Calculated properties

1. PdSeO3 (C2/m): r2SCAN+rVV10 layer spacing in the crystal 6.23 Å, shortest contact between layers 3.07 Å
2. MgSr₂S₃(10-10) surface (P-3m1, No. 164), 7.0 Å film: PBEsol surface ionization energy 4.69 eV
3. Si(111)/TiRe interface: r2SCAN with HSE06 band edges (remark: this method failed its lab check) electron barrier 0.26 eV, hole barrier 0.86 eV
4. ordered In₀.₅Al₀.₅BP₂ (Pmm2, No. 25), neutral vacancy on the phosphorus sublattice (site 1 of 3), 32-atom cell: r2SCAN computed gap between filled and empty levels 0.000 eV
5. Sc₅Si₂Sb₂ (Cmce, No. 64): r2SCAN interband ε2 (0.5 eV) 24, interband ε2 (0.75 eV) 21, interband ε2 (1 eV) 20, interband ε2 (1.25 eV) 17, interband ε2 (1.5 eV) 22, interband ε2 (2 eV) 15
6. ordered LiMg₀.₅Cd₀.₅As (P-4m2, No. 115): PET-MAD-S 1.6+D3(BJ) (machine-learned potential) volume 19.5 Å³/atom
7. HfFe4Zr (F-43m), -2% uniaxial strain along [001]: LDA (remark: doubtful) volume 12.9 Å³/atom
8. Bi₈Ba₇O₂₄ (I-4, No. 82): r2SCAN least plasma energy over polarisations 2.42 eV, ratio of the second-greatest to the greatest of the three principal plasma energies 1, share of sunlight that a flat surface absorbs 67 %, transmittance of daylight through a film 10 nm thick 85 %, plasmonic quality −ε1/ε2 at 633 nm 0.00, reflectance at 633 nm 6 %
9. YZrCu4 (Pmmm): r2SCAN unscreened plasma energy of free electrons 4.59 eV, least unscreened plasma energy over polarisations 4.41 eV, lowest plasmon 13.20 eV, plasmonic quality −ε1/ε2 at 633 nm 1.2, sunlight absorbed by an opaque piece 32 %, daylight through a 10 nm film 38 %
10. VBa₂O₄ (I4/mmm, No. 139), +2% biaxial strain in the (100) plane: MACE-MPA-0 (machine-learned potential) lowest optical phonon at the zone centre (negative if imaginary) 84.32 cm⁻¹
11. ordered GaSe₀.₅S₀.₅ (R3m, No. 160), -0.5% uniaxial strain along [1-100]: SevenNet-l3i5+D3(BJ) (machine-learned potential) energy relative to the unstrained cell 0.131 meV/atom, uniaxial stress, positive in tension -0.369 GPa
12. SnZnSc (P6₃/mmc, No. 194): r2SCAN mean interband ε2 from 800 to 2500 nm 26
13. Bi₂Se (P-3m1, No. 164): r2SCAN+rVV10 energy above competing phases 19 meV/atom, states at Fermi level 0.10 per eV per atom
14. GaTaSeCl₄ (C2, No. 5), -2% uniaxial strain along [100]: rVV10 lowest optical phonon at the zone centre (negative if imaginary) 28.46 cm⁻¹
15. Eu₂S₃O₁₂ (R-3c, No. 167): r2SCAN mean Bader charge (Eu) 2.29 e, mean Bader charge (S) 4.15 e, mean Bader charge (O) -1.42 e
16. HgYCsSe₃(110) surface (Cmcm, No. 63): r2SCAN surface energy 0.34 J/m2
17. CeBaRb₂S₄ (Imma, No. 74): r2SCAN+rVV10 electron effective mass 23.00 m_e
18. Li₇Sb (P-6m2, No. 187), on the lattice of Mg7Sb: r2SCAN+SOC density of states within about 0.2 eV of the Fermi level 0.265 states/eV per atom
19. Nb₃TiO₆ (R-3, No. 148): strained cells' levels (r2SCAN, without spin-orbit coupling) holes' deformation potential 1.7 eV
20. AgAu2Zn8 (Immm): r2SCAN mean Bader charge (Ag) -0.38 e, mean Bader charge (Au) -1.01 e, mean Bader charge (Zn) 0.30 e
21. ULa₂Ba₃N₆ (C2/m, No. 12): r2SCAN mean Bader charge (Ba) 1.32 e, mean Bader charge (La) 1.85 e, mean Bader charge (U) 2.46 e, mean Bader charge (N) -1.69 e
22. Au₅CaSi₂ (Immm, No. 71), +1% uniaxial strain along [010], other dimensions held: r2SCAN density of states within about 0.2 eV of the Fermi level 0.296 states/eV per atom, energy relative to the unstrained cell 1.281 meV/atom, uniaxial stress, positive in tension 2.108 GPa
23. PuFr₂O₃ (Cmc2₁, No. 36): r2SCAN+U formation energy -2.41 eV/atom
24. Bi₄AuPt₃Ba₂ (P-4m2, No. 115): r2SCAN+rVV10 field gradient Vzz (Ba) -1.27 ×10²¹ V/m², field gradient's asymmetry (Ba) 0.14, quadrupole coupling size (Ba) 7.27 MHz, highest NQR line (Ba) 3.65 MHz